Computed values

Task: estimate the DFT (r2SCAN) result for tetragonal Cs₄CaP(1 0 3) in P4/nmm (remark: perhaps lowered by a distortion).
Answer: surface energy 0.14 J/m2

Task: estimate the WC result for orthorhombic tellurium(0 1 0) in P2₁2₁2₁ (thickness t = 12.7 Å) (remark: doubtful: it includes the strain energy of another functional's geometry).
Answer: surface energy 0.20 J/m2

Q: What does DFT (r2SCAN) give for rhombohedral Sc₃B₄C(101̄7) in R3̄m?
A: The surface energy is 2.11 J/m2.

Q: What does DFT (r2SCAN) give for orthorhombic GaBAs₂(2 1 0) in Pna2₁?
A: The surface energy is 0.77 J/m2.

Q: What does DFT (r2SCAN) give for orthorhombic NbPt₃(0 1 0) in Pmmn (terminated by half a plane of Pt, with NbPt beneath)?
A: The surface energy is 2.32 J/m2.

Task: estimate the DFT (r2SCAN) result for the (11-20) surface of InBiTe2 in R3m (8.8 Å film).
Answer: surface energy 0.25 J/m2

Task: estimate the r2SCAN+rVV10 result for monoclinic Mg₃TeSe₂(3 3 1̄) in Cc.
Answer: surface energy 0.57 J/m2

Q: What does DFT (r2SCAN) give for monoclinic Ba₂CaGe₂N₂(2 0 1̄) in P2₁/m?
A: The surface energy is 0.63 J/m2.